Calculated properties

According to DFT-r2SCAN, KSnPS4 [P21/c] has a formation energy of -0.74 eV atom⁻¹.
At the r2SCAN+D3(BJ)+SOC level, PdGeBi [C2/m, #12] (remark: doubtful: it includes the strain energy of another functional's geometry) shows a formation energy of -0.15 eV atom⁻¹.
According to PET-OMat-S (machine-learned potential), Mg₂Zn₃S₃Se₂ [R3m, #160] has a formation energy of -0.98 eV atom⁻¹.
According to DFT-r2SCAN, LaNi₂Si [P6₃/mmc, #194] has a formation energy of -0.65 eV atom⁻¹.